Calculated properties

| Formula | Space group | Case | Theory | Total energy per atom referenced to zero strain [meV atom⁻¹] | τ [GPa] |
|---|---|---|---|---|---|
| Cd2O4Sn | Pbam, orthorhombic | +3.6% shear strain between [001] and [010] | PBEsol+D3 | 2.885 | 2.047 |